Compound, Space group, Case, Method, Result
marcasite-type ruthenium diantimonide, -, "(010)-oriented surface, Sb termination above Ru", r²SCAN, work function φ 4.8 eV
Sc8IrGa3, P63mc, -, r²SCAN, solar-weighted absorptance of an optically thick sample 46 %; luminous transmittance of a 10 nm thick film 25 %; bandwidth of hyperbolic dispersion 0.00 eV; mean imaginary part of the interband dielectric function from 800 to 2500 nm 36